{"compound": "CdKAs", "space_group": "P-6m2", "method": "HSEsol", "cell volume (3 atoms) [Å³]": 89.07, "volume per atom [Å³]": 29.69}